Simulation summary

r2SCAN+rVV10 gives Ni₄Pd (Cm) a magnetic moment per formula unit of 3.39 μB.
r2SCAN+rVV10 gives MnHfBr6 (P-31c) a magnetic moment per formula unit of 0.00 μB.
r2SCAN predicts that Ti₂Nb₃Ge₃ (Cmcm) has a magnetic moment per formula unit of 0.00 μB.
r2SCAN+rVV10 predicts that Be₂B₃P₇O₂₄ (P2/c) has a magnetic moment per formula unit of 0.00 μB.